Computed values

Formula, Symmetry, System, Method, Peak energy of the acceptor's emission [eV], "Defect's formation energy in mid-gap, under the growth that favours it [eV]"
Li₇Ba₆Cu₃MgGe₄Si₂S₂₄, No. 1, P substituting for S, "the study of a defect (r2SCAN, against HSE06's band edges)", 1.42, 1.36